DFT results

At the HSE level, the (11-2) Pr(SO₄)Cl surface in P2₁/c, No. 14 (outermost layer O, subsurface O, from the bulk band edges) (remark: 4f levels left out) shows a surface IP of 8.86 eV.
According to r²SCAN, the (001) La₆CrGe₂S₁₄ surface in P1, No. 1 (outermost layer S, subsurface S and La, from the bulk band edges) has a surface IP of 4.61 eV.